Computed values

When Au₆In [C2/m] is calculated with HISS, the cell volume (14 atoms) is 251.1 Å³.
When F₇Hg₂Sb [C2/m] is calculated with r2SCAN+D4, the cell volume is 417.6 Å³ and the number of formula units Z is 2.
When MgHg2S2Se [P3m1] is calculated with MACE-MPA-0 (machine-learned potential), the cell volume is 162.8 Å³ and the number of atoms in the cell is 6.
When scheelite-type O₄VY is calculated with PBE0-1/3+SOC, the cell volume (24 atoms) is 279.4 Å³.
When Cs₃GaS₃ [C2/m] is calculated with r²SCAN, the cell volume (Z = 4) is 995.1 Å³.
When Ho2Pr2Co2As5 [P-3m1] is calculated with PBE, the cell volume (Z = 1) is 244.6 Å³.
We ran r²SCAN on HfSi2 [P6222] and found that its cell volume is 144.0 Å³ and its number of atoms in the cell is 9.
When MoRh [Pmma] is calculated with PET-OMAD-S (machine-learned potential), the cell volume is 171.0 Å³ and the number of formula units Z is 6.
When CuZn5O6 [P31m] is calculated with PBE, the cell volume (Z = 1) is 148.3 Å³ and the volume per atom is 12.36 Å³.
We ran PBEsol on AlBInP₃ [Pmn2₁] and found that its cell volume (Z = 2) is 221.0 Å³.
When Ga₃SbSe₄Te₂ [Cm] is calculated with r²SCAN, the cell volume (20 atoms) is 600.3 Å³ and the volume per atom is 30.01 Å³.
We ran r2SCAN+U on Mg₄O₅V [I4/mmm] and found that its cell volume (20 atoms) is 189.8 Å³.
When GaAlNSb [Pmc21] is calculated with WC, the cell volume is 148.4 Å³ and the number of atoms in the cell is 8.
We ran PBE on C₃Ge₅ [Amm2] and found that its cell volume is 244.9 Å³ and its number of formula units Z is 2.
When KLiTe₂Zn [I4̄m2] is calculated with WC, the cell volume (Z = 2) is 277.1 Å³.
When Al₄GdY [F4̄3m] is calculated with PBEsol, the cell volume is 478.1 Å³ and the number of atoms in the cell is 24.
When ordered In₀.₅Al₀.₅Sb [P3m1] is calculated with HSE06, the cell volume (4 atoms) is 128.3 Å³.
We ran r2SCAN+D3(BJ) on Sc2Te3 [R-3c] and found that its cell volume (hexagonal axes, Z = 6) is 897.4 Å³.
When MoNi₂Ru [I4̄m2] is calculated with MACE-MPA-0 (machine-learned potential), the cell volume is 102.8 Å³ and the number of formula units Z is 2.
We ran r²SCAN on CdLi₂Se₄Si [Pmn2₁] and found that its cell volume is 384.8 Å³ and its number of formula units Z is 2.
We ran r²SCAN on CGaTi₆ [R3̄] and found that its cell volume (hexagonal axes, 24 atoms) is 372.7 Å³.
We ran PBEsol on Pb2CoZnO4 [P4/mmm] and found that its cell volume (8 atoms) is 117.7 Å³ and its volume per atom is 14.72 Å³.
When Ag₂LiNbSSe₃ [Cm] is calculated with vdW-DF3-opt1, the cell volume is 439.8 Å³ and the number of atoms in the cell is 16.
When Cs2K2Cd3O5 [P-1] is calculated with HSE06, the cell volume is 494.9 Å³ and the number of atoms in the cell is 24.
When O₃Sr₄ [P4/nmm] is calculated with r²SCAN, the cell volume (Z = 10) is 1590 Å³.
When PbZnSe2 [R3m] is calculated with PBEsol, the cell volume (hexagonal axes) is 349.0 Å³ and the number of formula units Z is 3.
When BaSe [Pm3̄m] is calculated with r2SCAN+rVV10, the cell volume (2 atoms) is 61.74 Å³.
We ran PBE on NbO₄Sc [C2/c] and found that its cell volume is 270.3 Å³ and its number of atoms in the cell is 24.
We ran SevenNet-0 (machine-learned potential) on Ag3BSe3 [R-3c] (remark: doubtful: it relaxed to a cell whose proportions differ from the given one's by over 8%) and found that its cell volume (hexagonal axes, 84 atoms) is 2060 Å³.
When SnGeSb2Te5 [Cm] is calculated with MACE-MPA-0 (machine-learned potential), the cell volume (Z = 2) is 610.3 Å³.
When orthorhombic BaCu₂S₂ is calculated with r²SCAN, the cell volume is 384.4 Å³, the number of formula units Z is 4 and the volume per atom is 19.22 Å³.
When BeS₄Zn₃ [R3m] is calculated with r2SCAN+rVV10, the cell volume (hexagonal axes, 24 atoms) is 434.9 Å³ and the volume per atom is 18.12 Å³.